DFT results

With MACE-MPA-0 (machine-learned potential), we obtain for orthorhombic LiC in Immm a cell volume (8 atoms) of 93.44 Å³ and a volume per atom of 11.68 Å³.
Calculations on Sr-åkermanite (distrontium magnesium disilicate) in P-42_1m with PBE yield a cell volume (Z = 2) of 341.5 Å³ and a volume per atom of 14.23 Å³.
With r2SCAN, we obtain for tetragonal InTl2Th in P4/mmm a cell volume (4 atoms) of 109.1 Å³.
With PBE, we obtain for La2GaAl2As in Imm2 a cell volume (Z = 2) of 288.9 Å³ and a volume per atom of 24.07 Å³.
Calculations on tetragonal WGeSi in I4mm with BEEF-vdW yield a cell volume (Z = 2) of 87.09 Å³.
Calculations on monoclinic ordered Sn0.5Si0.5O2 in C2 with PBE yield a cell volume (24 atoms) of 451.5 Å³ and a volume per atom of 18.81 Å³.
Calculations on L12 Pt3V with PBE yield a cell volume of 60.09 Å³ and a number of formula units Z of 1.
With TM, we obtain for orthorhombic NiTa in Cmcm a cell volume (Z = 4) of 113.4 Å³.